DFT results

Q: What does DFT-r2SCAN give for hexagonal SrCa₂Ga₆ (No. 191)?
A: The field gradient's asymmetry (Ga) is 0.37, the quadrupole coupling size (Ga) is 19.6 MHz and the highest NQR line (Ga) is 10.0 MHz.

Task: estimate the DFT-r2SCAN result for Hf2FeCo2IrAl2 (P-4m2).
Answer: field gradient's asymmetry (Hf) 0.78, field gradient Vzz (Fe) 0.91 ×10²¹ V/m² and field gradient's asymmetry (Fe) 0.84

Q: What does r2SCAN+rVV10 give for tetragonal RbLiHgSe₂ (No. 119)?
A: The field gradient's asymmetry (Rb) is 0.00, the field gradient Vzz (Li) is -0.039 ×10²¹ V/m² and the field gradient's asymmetry (Li) is 0.00.

Q: What does DFT-r2SCAN give for tetragonal Ba₂Sr₉Ca (No. 123)?
A: The field gradient's asymmetry (Ba) is 0.00.

Q: What does DFT-r2SCAN give for Ni2PdS4 (Fd-3m)?
A: The field gradient's asymmetry (S) is 0.00, the quadrupole coupling size (S) is 2.72 MHz and the highest NQR line (S) is 1.36 MHz.

Q: What does DFT-r2SCAN give for tetragonal ordered Hf₀.₅Zr₀.₅Pt₂Zn (No. 123)?
A: The field gradient's asymmetry (Hf) is 0.00, the field gradient Vzz (Zr) is -1.88 ×10²¹ V/m² and the field gradient's asymmetry (Zr) is 0.00.

Task: estimate the r2SCAN+rVV10 result for Ti2CTe2 (P-3m1).
Answer: field gradient's asymmetry (Te) 0.00